Within DFT (r2SCAN), Zr6FeZn (space group I4/mmm) is found to have a formation energy of -0.05 eV per atom.